Computed values

## rhombohedral VMnNi₂Sb₂ [R3m]
r2SCAN+rVV10 results
cell volume (hexagonal axes): 301.3 Å³
number of atoms in the cell: 18

## monoclinic K₃MgCuBiO₆ [C2]
PBEsol results
cell volume (Z = 2): 325.5 Å³

## rhombohedral TlNaF₂ [R3̄m]
PET-MAD-S 1.6 (machine-learned potential) results
cell volume (hexagonal axes): 196.5 Å³
number of atoms in the cell: 12
volume per atom: 16.38 Å³

## Ba2NbTiO6 [P4/mmm]
LDA results
cell volume: 128.3 Å³
number of atoms in the cell: 10

## rhombohedral H₆VO₃F₃ [R3m]
PBEsol results
cell volume (hexagonal axes): 366.6 Å³
number of atoms in the cell: 39

## rhombohedral Cs₂CaS₂O₈ [R3̄m]
LDA results
cell volume (hexagonal axes): 575.7 Å³
number of formula units Z: 3

## BaPd8P4 [I4/m]
r2SCAN results
cell volume (26 atoms): 450.6 Å³

## V [Im-3m]
vdW-DF-cx results
cell volume (2 atoms): 25.98 Å³

## cubic TaReTe [F4̄3m]
r2SCAN results
cell volume (12 atoms): 242.0 Å³

## orthorhombic Na₄Ag₂SbBi [Amm2]
LDA results
cell volume: 392.0 Å³
number of atoms in the cell: 16

## orthorhombic MgV₂O₅ [Cmcm]
HSE06 results
cell volume (Z = 4): 403.6 Å³

## monoclinic Ir₂Rh₂Cu [Cm]
r2SCAN results
cell volume: 135.4 Å³
number of formula units Z: 2

## tetragonal HfZn₃ [I4/mmm]
MACE-MPA-0 (machine-learned potential) results
cell volume (16 atoms): 263.5 Å³

## tetragonal Cd₄HgO₅ [I4/m]
r2SCAN results
cell volume (20 atoms): 269.1 Å³

## cubic La₄ZnAs₄O [P4̄3m]
PBEsol results
cell volume: 244.5 Å³
number of formula units Z: 1
volume per atom: 24.45 Å³

## orthorhombic Sc₂Zr₃Ir₃Cu₂Sn₂Sb₃ [Imm2]
r2SCANh results
cell volume (30 atoms): 616.5 Å³

## anti-CdCl2-type Y₂C
PBE+D3 results
cell volume (hexagonal axes): 200.6 Å³
number of formula units Z: 3

## orthorhombic KSnCl₃ [P2₁2₁2₁]
r2SCAN+rVV10 results
cell volume: 582.0 Å³
number of atoms in the cell: 20

## tetragonal CoSc₂ [I4/mcm]
PBEsol results
cell volume: 214.2 Å³
number of atoms in the cell: 12

## monoclinic SrAgBiS₃ [P2₁/m]
PBEsol results
cell volume: 287.1 Å³
number of formula units Z: 2
volume per atom: 23.92 Å³

## rhombohedral In₆GaNAs₆ [R3m]
r2SCAN results
cell volume (hexagonal axes, 42 atoms): 1096 Å³

## monoclinic Cu₄PbGeS₄Se₂ [Cm]
PBEsol results
cell volume (24 atoms): 484.2 Å³

## monoclinic SrO₂ [C2/c]
PBEsol results
cell volume (Z = 4): 178.2 Å³

## hexagonal MgGa₂ [P6/mmm]
PET-OMat-S (machine-learned potential) results
cell volume (3 atoms): 57.01 Å³